MACE-MPA-0 (machine-learned potential) run on CsCl-type LiMg finished: unit cell volume (Z = 1) = 40.63 Å³, volume per atom = 20.31 Å³
DFT-r2SCAN run on HfZr2Ni3Al3 in Amm2 finished: unit cell volume = 282.6 Å³, number of atoms in the cell = 18, volume per atom = 15.70 Å³
DFT-PBEsol run on Ga4NP2As in R3m finished: unit cell volume (hexagonal axes, 24 atoms) = 443.1 Å³
r²SCAN+rVV10 run on C4H16B5NO11 in P1 finished: unit cell volume = 669.0 Å³, number of atoms in the cell = 74
DFT-r2SCAN run on MnFe3Ni in R3m (remark: doubtful) finished: unit cell volume (hexagonal axes, Z = 3) = 183.0 Å³
PET-OMat-S (machine-learned potential) run on Ag2Zn8Ga in C2/m finished: unit cell volume = 350.4 Å³, number of atoms in the cell = 22
DFT-HSE06 run on SrAu2SiSSe3 in P1 finished: unit cell volume = 217.0 Å³, number of atoms in the cell = 8
DFT-r2SCAN run on ordered Sc0.5In0.25Ga0.25N in Cmmm finished: unit cell volume = 181.3 Å³, number of atoms in the cell = 16
HISS run on ScFePt2 in C2/m finished: unit cell volume (Z = 2) = 125.2 Å³
PET-MAD-S 1.6 (machine-learned potential) run on MgZn4S5 in R3m finished: unit cell volume (hexagonal axes) = 604.9 Å³, number of formula units Z = 3
DFT-PBEsol run on NaHSe in R3m finished: unit cell volume (hexagonal axes) = 169.7 Å³, number of formula units Z = 3
MACE-MPA-0 (machine-learned potential) run on U2Co3Si in P63/mmc finished: unit cell volume (12 atoms) = 166.9 Å³
DFT-PBEsol run on ordered Rb0.5Na0.5ZnSb in P-3m1 finished: unit cell volume (6 atoms) = 170.2 Å³
DFT (LDA) run on B2 CoSi finished: unit cell volume (2 atoms) = 20.45 Å³
r²SCAN+SOC run on Y3ScGeBiTe2 in Pm finished: unit cell volume (8 atoms) = 225.2 Å³
optB88-vdW run on CaF2-type CoSi2 finished: unit cell volume (12 atoms) = 157.2 Å³, volume per atom = 13.10 Å³
r²SCAN+rVV10 run on LaRhGe in P4/nmm finished: unit cell volume = 129.8 Å³, number of formula units Z = 2, volume per atom = 21.63 Å³
PW91 run on AuScTe2 in R3m finished: unit cell volume (hexagonal axes) = 405.7 Å³, number of formula units Z = 3, volume per atom = 33.81 Å³
PBE+D3(BJ) run on Bi3Se4 in R-3m finished: unit cell volume (hexagonal axes, 21 atoms) = 591.9 Å³
DFT-r2SCAN run on CsRbAg6Te2S2 in Cm finished: unit cell volume = 818.4 Å³, number of formula units Z = 2, volume per atom = 34.10 Å³
MACE-MPA-0 (machine-learned potential) run on La2Rh2Au in Cmmm finished: unit cell volume = 234.7 Å³, number of formula units Z = 2, volume per atom = 23.47 Å³
PET-OMat-S (machine-learned potential) run on Pb4Zn3Te7 in R3m finished: unit cell volume (hexagonal axes, 42 atoms) = 1382 Å³
r²SCAN+SOC run on TaNb3CN in Imm2 finished: unit cell volume (Z = 2) = 167.1 Å³
PET-OMat-S (machine-learned potential) run on Hf2TiCoV4Ge4 in Amm2 finished: unit cell volume (Z = 2) = 376.3 Å³, volume per atom = 15.68 Å³
PET-OMat-S (machine-learned potential) run on Be2CdZn2Se5 in I-4m2 finished: unit cell volume = 441.5 Å³, number of formula units Z = 2
r²SCAN+rVV10 run on C16H4AgCl4N8 in I41/a finished: unit cell volume = 1794 Å³, number of atoms in the cell = 132
DFT-PBEsol run on NiZnC6N6 in Fm-3m finished: unit cell volume (56 atoms) = 1076 Å³, volume per atom = 19.21 Å³
DFT-r2SCAN run on TiFe3C in Pm-3m finished: unit cell volume = 56.15 Å³, number of atoms in the cell = 5
DFT (LDA) run on MgAg2SiS4 in Fmm2 finished: unit cell volume = 654.5 Å³, number of atoms in the cell = 32, volume per atom = 20.45 Å³
DFT-HSE06 run on Ga4As3P in P-43m finished: unit cell volume = 178.1 Å³, number of formula units Z = 1
SevenNet-l3i5 (machine-learned potential) run on AlSiO3 in P-31m finished: unit cell volume = 113.0 Å³, number of atoms in the cell = 10
optB86b-vdW run on CrB-type YSi finished: unit cell volume (Z = 4) = 171.3 Å³